Within PBEsol, Mn<sub>2</sub>SiGe (P2<sub>1</sub>) is found to have a unit cell volume of 95.23 Å³, a number of formula units Z of 2 and a volume per atom of 11.90 Å³.
SrErZn<sub>4</sub> (P6/mmm) was studied in r2SCAN, where its unit cell volume (Z = 1) equals 131.7 Å³.
Within HSE06+D3, Pb<sub>2</sub>UO<sub>5</sub> (P2<sub>1</sub>/c) is found to have a unit cell volume (32 atoms) of 518.4 Å³ and a volume per atom of 16.20 Å³.
Zr<sub>2</sub>CrTi<sub>2</sub>Mn (Cmcm) was studied in PET-OMat-S (machine-learned potential), where its unit cell volume (Z = 4) equals 400.9 Å³.